DFT results

According to DFT-r2SCAN, NH4AgCl3 (P-4m2) has a resistivity–mean free path product along the worst axis of 30.7 ×10⁻¹⁶ Ω m².
At the DFT-r2SCAN level, V3GaN (Cmcm) shows a resistivity–mean free path product along the worst axis of 33.0 ×10⁻¹⁶ Ω m².
According to r²SCAN+U, tetragonal trirutile CrTa$_{2}$O$_{6}$ has a resistivity–mean free path product along the worst axis of 112 ×10⁻¹⁶ Ω m² and a transport spin polarisation of 100 %.
According to DFT-r2SCAN, Mg$_{5}$CuAu$_{4}$ (P4/mmm, No. 123) has a resistivity–mean free path product along the worst axis of 10.4 ×10⁻¹⁶ Ω m².